DFT results

Calculations on normal spinel magnesium aluminate with a photodiode's simulation (drift-diffusion, with HSE06's gap and AMSET on r2SCAN's bands) yield a bandwidth-efficiency product of 0.00 GHz and a QE (λ = 193 nm) of 0.00 %. With a photodiode's simulation (drift-diffusion, with HSE06's gap and AMSET on r2SCAN's bands), we obtain for HfSi2O6 (C2/c) a bandwidth-efficiency product of 0.00 GHz and a QE (λ = 248 nm) of 0.00 %.